When RhGaAl4 (I4_1/amd) is calculated with r2SCAN, the energy above hull is 21 meV/atom, the cohesive energy is 4.22 eV/atom, the states at Fermi level is 0.30 per eV per atom, the unenhanced Sommerfeld coefficient is 4.20 mJ/(mol K²) and the density is 4.48 g/cm³.
When CuAu5Bi (P4/mmm) is calculated with r2SCAN, the energy above hull is 70 meV/atom, the cohesive energy is 3.28 eV/atom, the states at Fermi level is 0.39 per eV per atom, the unenhanced Sommerfeld coefficient is 6.51 mJ/(mol K²), the density is 15.24 g/cm³ and the formation energy with spin-orbit coupling is 0.063 eV/atom.
We ran r2SCAN on BaAuZnSn2 (I-4m2) and found that its energy above hull is 28 meV/atom, its cohesive energy is 3.22 eV/atom, its states at Fermi level is 0.33 per eV per atom, its unenhanced Sommerfeld coefficient is 3.90 mJ/(mol K²), its density is 8.05 g/cm³ and its formation energy with spin-orbit coupling is -0.534 eV/atom.
We ran r2SCAN on Y6CuAl2 (P4_2/mnm) and found that its energy above hull is 45 meV/atom, its cohesive energy is 4.21 eV/atom, its states at Fermi level is 0.91 per eV per atom, its unenhanced Sommerfeld coefficient is 19.35 mJ/(mol K²) and its density is 4.57 g/cm³.
We ran r2SCAN on RuIrCuSi (F-43m) and found that its energy above hull is 84 meV/atom, its cohesive energy is 5.81 eV/atom, its states at Fermi level is 1.06 per eV per atom, its unenhanced Sommerfeld coefficient is 9.96 mJ/(mol K²), its density is 12.73 g/cm³ and its formation energy with spin-orbit coupling is -0.302 eV/atom.
We ran r2SCAN on Sr3IrGe3 (Cmcm) and found that its energy above hull is 90 meV/atom, its cohesive energy is 4.07 eV/atom, its states at Fermi level is 0.45 per eV per atom, its unenhanced Sommerfeld coefficient is 7.49 mJ/(mol K²), its density is 6.43 g/cm³ and its formation energy with spin-orbit coupling is -0.617 eV/atom.
When MoPd6Al (P4/mmm) is calculated with r2SCAN, the energy above hull is 47 meV/atom, the cohesive energy is 4.55 eV/atom, the states at Fermi level is 0.42 per eV per atom, the unenhanced Sommerfeld coefficient is 7.84 mJ/(mol K²) and the density is 10.74 g/cm³.
We ran r2SCAN+rVV10 on Sr3Sc2ZrAs6 (C2/m) and found that its energy above hull is 89 meV/atom, its cohesive energy is 4.56 eV/atom, its states at Fermi level is 0.41 per eV per atom, its unenhanced Sommerfeld coefficient is 11.8 mJ/(mol K²) and its density is 4.95 g/cm³.
We ran r2SCAN on Sr2SnRuO6 (Fm-3m) and found that its energy above hull is 76 meV/atom, its cohesive energy is 5.21 eV/atom, its states at Fermi level is 0.06 per eV per atom, its unenhanced Sommerfeld coefficient is 1.5 mJ/(mol K²), its density is 6.34 g/cm³ and its formation energy with spin-orbit coupling is -2.189 eV/atom.
We ran r2SCAN on Y2Ir12P7 (P-3) and found that its energy above hull is 29 meV/atom, its cohesive energy is 6.33 eV/atom, its states at Fermi level is 0.44 per eV per atom, its unenhanced Sommerfeld coefficient is 22.1 mJ/(mol K²), its density is 14.45 g/cm³ and its formation energy with spin-orbit coupling is -0.707 eV/atom.
We ran r2SCAN on Sc4Ge2Sb (I-42d) and found that its energy above hull is 49 meV/atom, its cohesive energy is 4.72 eV/atom, its states at Fermi level is 0.62 per eV per atom, its unenhanced Sommerfeld coefficient is 10.22 mJ/(mol K²), its density is 4.99 g/cm³ and its formation energy with spin-orbit coupling is -0.943 eV/atom.
We ran r2SCAN on Ba3YAl8 (R3m) and found that its energy above hull is 101 meV/atom, its cohesive energy is 3.51 eV/atom, its states at Fermi level is 0.41 per eV per atom, its unenhanced Sommerfeld coefficient is 11.5 mJ/(mol K²) and its density is 4.11 g/cm³.
When TbTi2Ga4 (I4/mmm) is calculated with r2SCAN, the energy above hull is 26 meV/atom, the states at Fermi level is 0.51 per eV per atom, the unenhanced Sommerfeld coefficient is 8.47 mJ/(mol K²), the density is 7.15 g/cm³ and the net moment without 4f moments is 0.00 μB per formula unit.
We ran r2SCAN on Ba3MgIr2O9 (P-3m1) and found that its energy above hull is 9 meV/atom, its cohesive energy is 5.32 eV/atom, its states at Fermi level is 0.17 per eV per atom, its unenhanced Sommerfeld coefficient is 6.1 mJ/(mol K²), its density is 8.12 g/cm³ and its formation energy with spin-orbit coupling is -2.158 eV/atom.
We ran r2SCAN on SrNiPdGa2 (I-4m2) and found that its energy above hull is 73 meV/atom, its cohesive energy is 3.79 eV/atom, its states at Fermi level is 0.60 per eV per atom, its unenhanced Sommerfeld coefficient is 7.10 mJ/(mol K²) and its density is 6.78 g/cm³.
We ran r2SCAN on Mg2Pt2Al (Immm) and found that its energy above hull is 14 meV/atom, its cohesive energy is 4.59 eV/atom, its states at Fermi level is 0.29 per eV per atom, its unenhanced Sommerfeld coefficient is 3.45 mJ/(mol K²), its density is 8.97 g/cm³ and its formation energy with spin-orbit coupling is -0.891 eV/atom.
When LaIrPO (P4/nmm) is calculated with r2SCAN, the energy above hull is 0.0 meV/atom, the cohesive energy is 6.50 eV/atom, the states at Fermi level is 0.26 per eV per atom, the unenhanced Sommerfeld coefficient is 2.44 mJ/(mol K²), the density is 9.04 g/cm³ and the formation energy with spin-orbit coupling is -2.172 eV/atom.
When SrRh4Si3 (P4/mmm) is calculated with r2SCAN, the energy above hull is 28 meV/atom, the cohesive energy is 5.60 eV/atom, the states at Fermi level is 0.34 per eV per atom, the unenhanced Sommerfeld coefficient is 6.40 mJ/(mol K²) and the density is 7.29 g/cm³.
When Rb5Au2I (I4/mcm) is calculated with r2SCAN, the energy above hull is 50 meV/atom, the cohesive energy is 2.03 eV/atom, the states at Fermi level is 0.62 per eV per atom, the unenhanced Sommerfeld coefficient is 11.68 mJ/(mol K²), the density is 4.32 g/cm³ and the formation energy with spin-orbit coupling is -0.533 eV/atom.
When Mn2Pd6Pt (C2/m) is calculated with r2SCAN, the energy above hull is 12 meV/atom, the cohesive energy is 4.42 eV/atom, the states at Fermi level is 0.84 per eV per atom, the unenhanced Sommerfeld coefficient is 17.82 mJ/(mol K²), the density is 11.69 g/cm³ and the formation energy with spin-orbit coupling is -0.336 eV/atom.
Experiment gives NiAsS (gersdorffite, P213) a density of 5.9 g/cm³ (average for mineral). When NiAsS (Pmn2_1) is calculated with r2SCAN, the energy above hull is 0.0 meV/atom, the cohesive energy is 3.87 eV/atom, the states at Fermi level is 0.46 per eV per atom, the unenhanced Sommerfeld coefficient is 3.27 mJ/(mol K²) and the density is 5.81 g/cm³.
We ran r2SCAN on Hf3Cu2 (I4/mmm) and found that its energy above hull is 73 meV/atom, its cohesive energy is 5.47 eV/atom, its states at Fermi level is 0.66 per eV per atom, its unenhanced Sommerfeld coefficient is 7.75 mJ/(mol K²), its density is 12.37 g/cm³ and its formation energy with spin-orbit coupling is -0.092 eV/atom.
We ran r2SCAN on Y3Pd7Ga4 (C2/m) and found that its energy above hull is 5 meV/atom, its cohesive energy is 4.63 eV/atom, its states at Fermi level is 0.41 per eV per atom, its unenhanced Sommerfeld coefficient is 13.4 mJ/(mol K²) and its density is 8.64 g/cm³.
When V6CP2 (C2/m) is calculated with r2SCAN, the energy above hull is 3 meV/atom, the cohesive energy is 5.48 eV/atom, the states at Fermi level is 0.52 per eV per atom, the unenhanced Sommerfeld coefficient is 11.07 mJ/(mol K²) and the density is 5.90 g/cm³.
When Ba2LaMg9 (R-3m) is calculated with r2SCAN, the energy above hull is 50 meV/atom, the cohesive energy is 2.01 eV/atom, the states at Fermi level is 0.81 per eV per atom, the unenhanced Sommerfeld coefficient is 22.9 mJ/(mol K²) and the density is 2.91 g/cm³.
We ran r2SCAN on MgPt9Zn2 (P4/mmm) and found that its energy above hull is 0.0 meV/atom, its cohesive energy is 5.10 eV/atom, its states at Fermi level is 0.90 per eV per atom, its unenhanced Sommerfeld coefficient is 25.6 mJ/(mol K²), its density is 17.74 g/cm³ and its formation energy with spin-orbit coupling is -0.425 eV/atom.
We ran r2SCAN on Sc7Sb (Fm-3m) and found that its energy above hull is 126 meV/atom, its cohesive energy is 4.05 eV/atom, its states at Fermi level is 0.97 per eV per atom, its unenhanced Sommerfeld coefficient is 18.32 mJ/(mol K²), its density is 3.78 g/cm³ and its formation energy with spin-orbit coupling is -0.210 eV/atom.
When Pd8AgSi2 (Immm) is calculated with r2SCAN, the energy above hull is 78 meV/atom, the cohesive energy is 4.47 eV/atom, the states at Fermi level is 0.36 per eV per atom, the unenhanced Sommerfeld coefficient is 9.2 mJ/(mol K²) and the density is 10.34 g/cm³.
We ran r2SCAN on Sr2CaZn (Imm2) and found that its energy above hull is 74 meV/atom, its cohesive energy is 1.84 eV/atom, its states at Fermi level is 0.90 per eV per atom, its unenhanced Sommerfeld coefficient is 8.48 mJ/(mol K²) and its density is 2.97 g/cm³.
When Zr3NiRhPtAl3 (P-6) is calculated with r2SCAN, the energy above hull is 0.0 meV/atom, the cohesive energy is 5.76 eV/atom, the states at Fermi level is 0.43 per eV per atom, the unenhanced Sommerfeld coefficient is 9.18 mJ/(mol K²), the density is 7.76 g/cm³ and the formation energy with spin-orbit coupling is -0.918 eV/atom.
When YPdCu4 (F-43m) is calculated with r2SCAN, the energy above hull is 0.0 meV/atom, the cohesive energy is 4.32 eV/atom, the states at Fermi level is 0.65 per eV per atom, the unenhanced Sommerfeld coefficient is 9.18 mJ/(mol K²) and the density is 8.65 g/cm³.
We ran r2SCAN on Pd5AlSn (P4/mmm) and found that its energy above hull is 85 meV/atom, its cohesive energy is 4.46 eV/atom, its states at Fermi level is 0.28 per eV per atom, its unenhanced Sommerfeld coefficient is 4.62 mJ/(mol K²), its density is 9.77 g/cm³ and its formation energy with spin-orbit coupling is -0.551 eV/atom.